{"formula": "ZrPt3/AlGaN2 (0001) Schottky contact", "xc": "r2SCAN with HSE06 band edges", "remark": "this method failed its lab check", "electron injection barrier [eV]": 2.13, "hole injection barrier [eV]": 2.06}
{"formula": "Pt5Ga3/indium phosphide (110) Schottky contact", "xc": "r2SCAN with HSE06 band edges", "remark": "this method failed its lab check", "electron injection barrier [eV]": 0.29, "hole injection barrier [eV]": 1.04}